Calculated properties

At the DFT-r2SCAN level, tetragonal Hf4ZrC5 (110) in I4/m (10.3 Å thin film) shows a surface energy γ of 2.83 J/m^2.
According to DFT-r2SCAN, tetragonal MnCo7 in I4/mmm has a calculated band gap of 0.00 eV.